DFT results

trigonal NaTlReF6 in P-31c by r2SCAN → energy above hull 28 meV/atom, cohesive energy 4.23 eV/atom, density 5.28 g/cm³, formation energy with spin-orbit coupling -2.420 eV/atom
monoclinic PbCdI4 in C2/m by r²SCAN+rVV10 → energy above hull 16 meV/atom, cohesive energy 2.41 eV/atom, density 5.82 g/cm³, formation energy with spin-orbit coupling -0.655 eV/atom